Calculated properties

Task: estimate the HISS result for CsCl-type PdCu.
Answer: unit cell volume 27.03 Å³, number of formula units Z 1 and volume per atom 13.51 Å³

Q: What does GGA-PBE give for tetragonal perovskite PbTiO3 (remark: doubtful: it relaxed to a cell whose proportions differ from the given one's by over 8%)?
A: The cell volume V is 69.40 Å³, the number of atoms in the cell is 5 and the volume per atom is 13.88 Å³.

Q: What does rev-vdW-DF2 give for BiSbTe3 in P3m1?
A: The unit-cell volume (15 atoms) is 504.5 Å³.

Task: estimate the r²SCAN+rVV10 result for RbLi4Ti16Ga14Al4 in P4/mmm.
Answer: cell volume 662.2 Å³ and number of formula units Z 1

Q: What does r²SCAN+rVV10 give for HfCo2Au in P4/mmm?
A: The cell volume V (Z = 1) is 55.94 Å³ and the volume per atom is 13.99 Å³.

Q: What does GGA-PBEsol give for KGaGeSeS3 in P1?
A: The unit-cell volume (7 atoms) is 190.5 Å³.

Task: estimate the GGA-PBEsol result for Pd7Au in Fm-3m.
Answer: unit cell volume 475.1 Å³ and number of atoms in the cell 32

Q: What does r²SCAN give for YNbF6 in Cmmm?
A: The volume of the unit cell (32 atoms) is 593.9 Å³ and the volume per atom is 18.56 Å³.

Q: What does PET-OMat-S (machine-learned potential) give for Fe2AlB2 MAB phase?
A: The cell volume (10 atoms) is 90.50 Å³.

Q: What does HSE give for Cs2OsO2Br4 in C2/m?
A: The unit cell volume (Z = 2) is 624.3 Å³.

Task: estimate the PET-OMat-S (machine-learned potential) result for SiGe in P6_3/mmc.
Answer: cell volume 73.68 Å³, number of formula units Z 2 and volume per atom 18.42 Å³

Q: What does r²SCAN+rVV10 give for K2CdRuCl6 in Fm-3m?
A: The unit-cell volume (Z = 4) is 983.2 Å³.

Q: What does HSE give for SrMg2Sb2O8 in R-3?
A: The cell volume V (hexagonal axes) is 531.3 Å³, the number of atoms in the cell is 39 and the volume per atom is 13.62 Å³.

Task: estimate the r²SCAN+rVV10 result for Ba2AgO2F in R-3m.
Answer: volume of the conventional unit cell (hexagonal axes, 18 atoms) 397.3 Å³ and volume per atom 22.07 Å³

Q: What does r²SCAN+U give for Li5FeBr8 in Cmmm?
A: The unit cell volume (28 atoms) is 651.8 Å³ and the volume per atom is 23.28 Å³.

Task: estimate the HSE06+D3 result for K4HgAs2 in R-3m.
Answer: unit cell volume (hexagonal axes, 21 atoms) 748.6 Å³

Task: estimate the GGA-PBEsol result for LiRuBr6 in R-3 (remark: not the ground state; doubtful).
Answer: unit cell volume (hexagonal axes, 24 atoms) 574.5 Å³

Task: estimate the HSE result for Cd4BeSe2Te3 in Imm2.
Answer: volume of the unit cell (Z = 2) 599.1 Å³

Q: What does r²SCAN give for LaW2N3 in I-4m2?
A: The unit cell volume (Z = 4) is 347.0 Å³ and the volume per atom is 14.46 Å³.

Q: What does r²SCAN50+SOC give for Zn6Se5O in Pm?
A: The unit cell volume is 246.0 Å³, the number of atoms in the cell is 12 and the volume per atom is 20.50 Å³.

Task: estimate the HSE06+D3 result for HfZr2S4Se2 in Cm.
Answer: cell volume 432.0 Å³, number of formula units Z 2 and volume per atom 24.00 Å³

Q: What does MACE-MPA-0 (machine-learned potential) give for SrPtGa in P2_13?
A: The unit cell volume (12 atoms) is 308.5 Å³.

Task: estimate the r²SCAN result for bcc Ca.
Answer: unit cell volume 86.64 Å³ and number of atoms in the cell 2

Q: What does r²SCAN give for Zr13Nb3N16 in Pm-3m?
A: The unit-cell volume is 755.8 Å³ and the number of atoms in the cell is 64.

Task: estimate the r²SCAN+rVV10 result for Sr3In2Bi4 in C2/c.
Answer: unit cell volume 1310 Å³ and number of formula units Z 4

Q: What does MACE-MPA-0 (machine-learned potential) give for CdAl2Te4 in P4/nbm?
A: The unit cell volume (Z = 2) is 435.5 Å³.

Q: What does GGA-PBEsol give for Nb5Ga3 in I4/mcm?
A: The unit cell volume (32 atoms) is 526.4 Å³.

Q: What does PET-OMat-S (machine-learned potential) give for Sc2CoSiN4 in P-6m2?
A: The unit cell volume (Z = 1) is 92.39 Å³.

Task: estimate the r²SCAN+rVV10 result for Cu4GaTe5 in R3m.
Answer: volume of the conventional unit cell (hexagonal axes, 30 atoms) 763.5 Å³ and volume per atom 25.45 Å³

Q: What does r²SCAN give for ordered Ta0.5Nb0.5Co3 in P4/mmm?
A: The cell volume is 93.41 Å³ and the number of atoms in the cell is 8.

Q: What does r²SCAN give for Rb2KIn3Sb2 in R-3m?
A: The conventional cell volume (hexagonal axes) is 847.2 Å³ and the number of atoms in the cell is 24.

Q: What does r²SCAN+rVV10 give for MnPt5 in Cmmm?
A: The conventional cell volume (Z = 2) is 179.0 Å³ and the volume per atom is 14.92 Å³.